Cs2MnO3 [Cmce] / r2SCAN+U / volume of the conventional unit cell 1053 Å³ / number of formula units Z 8